Simulation summary

| Crystal | Space group | Method | Remark | Result |
|---|---|---|---|---|
| AlEuO₂Br | C2/m | PBE+U | another spin order may be lower | total spin moment per formula unit 7.0 μB |
| Mo₂Sc₅C₇ | Immm | r²SCAN | - | total magnetic moment 0.00 μB per formula unit |
| IrIn₁₅Se₁₆S₈ | Cm | r2SCAN+rVV10 | - | magnetic moment 0.00 μB/formula unit |
| Rh₂USi₂ | I4/mmm | r²SCAN | - | magnetic moment 0.00 μB/formula unit |